First-principles data

DFT-PBEsol predicts that Hf3PbO8 (space group Immm) has a unit cell volume of 309.3 Å³, a number of atoms in the cell of 24 and a volume per atom of 12.89 Å³.
r2SCAN+rVV10 predicts that Ba$_{4}$P$_{2}$Te (space group R-3m) has a conventional cell volume (hexagonal axes, Z = 3) of 817.3 Å³ and a volume per atom of 38.92 Å³.
PET-OMAD-S (machine-learned potential) gives ordered Ta$_{0.5}$Nb$_{0.5}$As$_{0.5}$P$_{0.5}$ (space group Pc) a unit cell volume (8 atoms) of 130.7 Å³.
DFT-PBEsol predicts that Ca$_{2}$Ag$_{3}$AuGe$_{2}$S$_{4}$Se$_{4}$ (space group P2) (remark: doubtful: it relaxed to a cell whose proportions differ from the given one's by over 8%) has a unit cell volume of 366.1 Å³, a number of formula units Z of 1 and a volume per atom of 22.88 Å³.
DFT-r2SCAN predicts that Ba3Mg4Au4 (space group Immm) has a unit-cell volume (22 atoms) of 595.7 Å³ and a volume per atom of 27.08 Å³.
r2SCAN+rVV10 gives C$_{5}$H$_{2}$N$_{4}$ (space group Pca2$_{1}$) a unit cell volume of 514.8 Å³, a number of atoms in the cell of 44 and a volume per atom of 11.70 Å³.
DFT-r2SCAN predicts that Ca2AgI5 (space group C2/m) has a conventional cell volume of 1299 Å³ and a number of formula units Z of 4.
DFT (LDA) predicts that ordered KNaSe$_{0.5}$Te$_{0.5}$ (space group P4mm) has a volume of the conventional unit cell of 176.5 Å³ and a number of atoms in the cell of 6.
MACE-MPA-0 (machine-learned potential) gives WMoRu$_{5}$Ir (space group P1) a unit cell volume of 348.8 Å³ and a number of formula units Z of 3.
MACE-MPA-0 (machine-learned potential) gives LaLu$_{2}$ScO$_{6}$ (space group P3m1) a unit cell volume of 132.6 Å³ and a number of formula units Z of 1.
DFT-r2SCAN gives InHfTi$_{2}$N$_{4}$ (space group P2/m) a unit cell volume (8 atoms) of 87.16 Å³.
DFT-r2SCAN predicts that Sr$_{2}$ZnIn$_{8}$ (space group P4/mmm) has a volume of the conventional unit cell of 296.1 Å³, a number of formula units Z of 1 and a volume per atom of 26.92 Å³.
DFT-PBEsol gives marcasite-type RuP$_{2}$ a unit cell volume (6 atoms) of 85.99 Å³.
PET-OMat-S (machine-learned potential) gives Pt4Ni (space group I4/m) a unit cell volume (Z = 2) of 147.5 Å³.
DFT-r2SCAN gives LiCa26O27 (space group Fm-3m) a unit cell volume (Z = 4) of 2959 Å³.
SCAN predicts that Pd has a unit cell volume of 59.47 Å³ and a number of atoms in the cell of 4.